Ca₃SiO in No. 74 by SevenNet-l3i5 (machine-learned potential) -> unit cell volume (20 atoms) 422.1 Å³
rock-salt TiC in Fm-3m by DFT (PBEsol) -> unit cell volume 79.22 Å³, number of atoms in the cell 8
pentaniobium trisilicide (Nb₅Si₃) in No. 193 by r2SCAN meta-GGA -> unit cell volume 259.7 Å³, number of formula units Z 2
Tl5SrTiNbSe8 in P21212 by r²SCAN+rVV10 -> unit cell volume 948.5 Å³, number of formula units Z 2
Zr5Co4Ni in P4/mmm by r2SCAN meta-GGA -> unit cell volume (10 atoms) 164.9 Å³, volume per atom 16.49 Å³
titanium triselenide (TiSe₃) in No. 11 by vdW-DF3-opt2 -> unit cell volume (Z = 2) 168.3 Å³
C14 Mn₂Ti by PET-OMat-S (machine-learned potential) -> unit cell volume (Z = 4) 151.1 Å³
Nd₅Ce₃N₈ in No. 166 by r2SCAN meta-GGA -> unit cell volume (hexagonal axes, 48 atoms) 804.5 Å³
W₂PbSrO₈ in No. 82 by DFT (PBEsol) -> unit cell volume 351.9 Å³, number of formula units Z 2
Rb2CuInF6 in Fm-3m by rSCAN -> unit cell volume 628.3 Å³, number of atoms in the cell 40
In4PAsSb2 in I-42m by MACE-MPA-0 (machine-learned potential) -> unit cell volume (16 atoms) 512.0 Å³, volume per atom 32.00 Å³
rock-salt indium monotelluride by r²SCAN+rVV10 -> unit cell volume 237.2 Å³, number of formula units Z 4
HgK₂Te₂ in No. 72 by DFT (PBE) -> unit cell volume (20 atoms) 804.8 Å³
Ga₃Os in No. 136 by DFT (PBEsol) -> unit cell volume (Z = 4) 284.0 Å³, volume per atom 17.75 Å³
CdFe2Sb2P6O24 in R-3 by DFT-LDA -> unit cell volume (hexagonal axes, 105 atoms) 1286 Å³
Hg3BO3 in R-3 by DFT (PBEsol) -> unit cell volume (hexagonal axes, 42 atoms) 719.9 Å³